Calculated properties

Mo₂IrCo₅ (Amm2, no. 38)
functional: LDA
remark: other calculations of this phase find no net moment
net moment: 1.01 μB/formula unit

rhombohedral GdCr₃(BO₃)₄
functional: r2SCAN+U
magnetic moment: 16.0 μB per formula unit

KCaP (Pnma, no. 62)
functional: r2SCAN+rVV10
magnetic moment: 0.00 μB/formula unit

MgMnO₃ (I4/mcm, no. 140)
functional: PBEsol
total spin moment: 0.00 μB/formula unit

Ba2SiTe4 (P21/m)
functional: r²SCAN
total magnetic moment per formula unit: 0.00 μB

Co₂NiAg (I4/mmm, no. 139)
functional: LDA (VWN)
remark: another spin order may be lower
net moment per formula unit: 3.85 μB

Fe5Pt2Ni3 (P2/m)
functional: PBE
remark: another spin order may be lower
total spin moment: 15.97 μB per formula unit

GdCd4O(BO3)3 (Cm)
functional: RPBE
remark: in its own antiferromagnetic order
magnetic moment: 0.00 μB per formula unit

Tl₃PaV₂S₆ (C2/m, no. 12)
functional: r²SCAN
total magnetic moment per formula unit: 0.00 μB

RuCoPtAl₃ (P4mm, no. 99)
functional: PBEsol
total magnetization: 0.19 μB per formula unit

PdNi (Pmmn, no. 59)
functional: PBE
remark: another spin order may be lower
total spin moment per formula unit: 1.06 μB

MoP₂O₆ (P2₁/m, no. 11)
functional: r²SCAN
net magnetic moment: 0.00 μB per formula unit

Rh2O3(II)-type Ga₂O₃
functional: r²SCAN
total spin moment: 0.00 μB per formula unit

Ti2GeC MAX phase (P63/mmc)
functional: r²SCAN
magnetic moment per formula unit: 0.00 μB

Si₈Sb₆As₈Te₉ (P312, no. 149)
functional: r2SCAN+D4
net magnetic moment: 0.00 μB/formula unit

Er₆RuPd₂ (P-62m, no. 189)
functional: r²SCAN
remark: 4f moments left out
total magnetization per formula unit: 0.00 μ_B